| Formula | Symmetry | Functional | Result |
|---|---|---|---|
| GaZn2Pt | P4/mmm | r2SCAN+SOC | conventional cell volume (4 atoms) 59.31 Å³ |
| Cu4NaS4 | R-3m | r2SCAN meta-GGA | conventional cell volume (hexagonal axes) 456.3 Å³; number of atoms in the cell 27 |
| AlOs6Si | P4/mmm | r2SCAN meta-GGA | conventional cell volume 111.4 Å³; number of atoms in the cell 8; volume per atom 13.93 Å³ |
| YSiGe | P63/mmc | r2SCAN+SOC | conventional cell volume 122.3 Å³; number of atoms in the cell 6; volume per atom 20.39 Å³ |
| SnO2 | P6222 | SevenNet-0+D3(BJ) (machine-learned potential) | conventional cell volume (Z = 3) 206.7 Å³; volume per atom 22.96 Å³ |
| Al5Ni2Nd | Immm | GGA-PBEsol | conventional cell volume 263.3 Å³; number of atoms in the cell 16 |
| Pd2YSi2 | I4/mmm | r2SCAN meta-GGA | conventional cell volume (Z = 2) 169.7 Å³; volume per atom 16.97 Å³ |
| GaCuOSe | R3m | GGA-PBEsol | conventional cell volume (hexagonal axes) 193.2 Å³; number of formula units Z 3; volume per atom 16.10 Å³ |